Calculated properties

V2WO8 [C2] by r²SCANh -> magnetic moment per formula unit 0.00 μB